Computed values

VCuGa2 [P4/mmm] by r²SCAN-L -> cell volume (Z = 1) 53.90 Å³
GaNbCGe [P3m1] by PBEsol -> unit cell volume 127.3 Å³, number of atoms in the cell 8
CaSnSe2 [P4/mmm] by LDA -> unit cell volume (4 atoms) 101.1 Å³
TiTa2O7 [P-1] by r²SCAN+rVV10 -> cell volume V (Z = 2) 229.0 Å³, volume per atom 11.45 Å³
Ca2ZnSn [Fm-3m] by WC -> unit-cell volume 407.4 Å³, number of atoms in the cell 16
FeScTiO5 [P2_1/c] by r²SCAN+U -> unit cell volume (32 atoms) 350.7 Å³
RuPtAgGa [F-43m] by PET-OMAD-S (machine-learned potential) -> unit-cell volume 234.0 Å³, number of formula units Z 4
RbBrF [I4/mmm] by HSE06 -> unit cell volume 331.3 Å³, number of atoms in the cell 12
antiperovskite Sr3PbO [Pm-3m] by PBEsol -> unit cell volume (Z = 1) 133.8 Å³
La2MnSiO6 [P-1] by PBE (remark: not the ground state) -> unit cell volume (Z = 1) 118.6 Å³
NiAs-type NiSb by PBEsol -> unit-cell volume 67.37 Å³, number of atoms in the cell 4
Pb3STe2 [P-3m1] by WC -> volume of the conventional unit cell (6 atoms) 183.9 Å³, volume per atom 30.64 Å³
BaMgZnGa2 [I-4m2] by MACE-MPA-0 (machine-learned potential) -> unit cell volume 245.2 Å³, number of formula units Z 2
zinc-blende HgSe [F-43m] by MACE-MPA-0+D3(BJ) (machine-learned potential) -> cell volume 237.9 Å³, number of atoms in the cell 8
Pa2AlGe5 [P4/mmm] by r2SCAN -> cell volume V (8 atoms) 154.3 Å³, volume per atom 19.29 Å³
Ca3S2Te [P-3m1] by r²SCAN+D4 -> cell volume V (Z = 1) 155.1 Å³
Ge5SeS4 [Cm] by r2SCAN -> cell volume 534.2 Å³, number of atoms in the cell 20
CsBr3 [R-3m] by r²SCAN0 -> conventional cell volume (hexagonal axes, 12 atoms) 702.3 Å³
La4Ti3O12 [R-3] by TM -> volume of the conventional unit cell (hexagonal axes, 57 atoms) 701.3 Å³
Sn2WCrS8 [Pmm2] by rev-vdW-DF2 -> conventional cell volume (Z = 1) 240.9 Å³, volume per atom 20.08 Å³
TaHfC2 [P4/mmm] by PBE -> unit cell volume 46.78 Å³, number of formula units Z 1
Hf3TaO4N3 [R3m] by HSE06 -> volume of the unit cell (hexagonal axes) 498.6 Å³, number of formula units Z 3
PbNbO3 [Pm-3m] by MACE-MPA-0 (machine-learned potential) -> cell volume 69.75 Å³, number of atoms in the cell 5
beta-FeB by r²SCAN+rVV10 -> cell volume V (Z = 4) 64.74 Å³
BaSrGa4O8 [P-31m] by PBEsol -> unit-cell volume 202.5 Å³, number of formula units Z 1
AgBS2 [C2/m] by PET-MAD-S 1.6 (machine-learned potential) -> conventional cell volume (Z = 4) 293.9 Å³, volume per atom 18.37 Å³
SrRuO3 [I4/mcm] by r2SCAN -> volume of the conventional unit cell (Z = 4) 243.8 Å³
K11Bi5O12 [Cm] by r²SCAN+rVV10 -> conventional cell volume 1186 Å³, number of formula units Z 2
Bi4Se3 [R-3m] by PBEsol -> unit-cell volume (hexagonal axes) 621.7 Å³, number of formula units Z 3, volume per atom 29.61 Å³
Ta4TiRu7 [P3m1] by PET-OMat-S (machine-learned potential) -> volume of the unit cell 190.9 Å³, number of atoms in the cell 12
KInP2 [P2_1] by r²SCAN+rVV10 -> unit cell volume 222.8 Å³, number of formula units Z 2
Cu3P [Pm-3m] by WC -> unit cell volume 81.61 Å³, number of atoms in the cell 4